First-principles data

Sn(PF6)F in P1, electron self-trapping
functional: r²SCAN+rVV10
self-trapping energy: 1.26 eV
trap level below the conduction band edge: 2.89 eV
structural distortion energy ΔE_dist: 1.63 eV
migration barrier: 0.61 eV